First-principles data

## tetragonal LiAlO$_2$ (P4/nmm)
r²SCAN+rVV10 results
net magnetization: 0.00 μB per atom